First-principles data

| compound | symmetry | functional | result |
|---|---|---|---|
| LiInSi2O6 clinopyroxene | - | HSE | conventional cell volume 452.8 Å³; number of formula units Z 4 |
| tetragonal ScHfZrRh | P4mm | r²SCAN | conventional cell volume (Z = 1) 80.56 Å³; volume per atom 20.14 Å³ |